Calculations on SrBC3N3 (R-3c) with HSE06 hybrid DFT yield a calculated E_gap of 2.66 eV.
With GLLB-SC, we obtain for the (010) surface of GeSi2N4 (P21/m) (5.9 Å film) a calculated E_gap of 3.52 eV.
With HSE06 hybrid DFT, we obtain for K₄Au₂O (I4/mmm) a calculated E_gap of 1.55 eV.
With PBE+U, we obtain for YCuO₂ (R3̄m) (on the lattice of LaCuO2) a calculated E_gap of 2.40 eV. Measurements on unstrained YCuO2 (phase not stated) find an optical gap of 3.5 eV.
Calculations on GeNb₂O₆ (Cc) with GW (G0W0@r2SCAN) yield a calculated E_gap of 3.26 eV.
Calculations on rock salt silver chloride with evGW0 yield a calculated E_gap of 2.70 eV. In experiments on it, the band gap is 3.2 eV (indirect).
Calculations on Mg2Si (Fm-3m) (+1.2% uniaxial strain along [111]) with r2SCAN meta-GGA yield a calculated E_gap of 0.41 eV. When unstrained Mg2Si (Fm-3m) is measured, the band gap is 0.78 eV (0 K).
Calculations on zinc blende cadmium telluride (at 3 GPa) with HSE03 yield a calculated E_gap of 1.49 eV. Measurements on CdTe (F-43m) at ambient pressure find a band gap of 1.45 eV (298 K).